In2Se2Te2Zn [P1] by r2SCAN+rVV10 and r2SCAN (remark: signs depend on the cell's orientation) => piezoelectric stress coefficient (e31) -0.03 C/m², piezoelectric stress coefficient (e32) 0.03 C/m², piezoelectric stress coefficient (e33) 0.00 C/m², piezoelectric stress coefficient (e34) 0.00 C/m², piezoelectric stress coefficient (e35) -0.04 C/m², piezoelectric stress coefficient (e36) 0.19 C/m²
AsCuMg [Pnma], neutral magnesium vacancy defect (Vac_{Mg}) (9-fold site), 48-atom simulation cell by MS0 => calculated gap between filled and empty levels 0.000 eV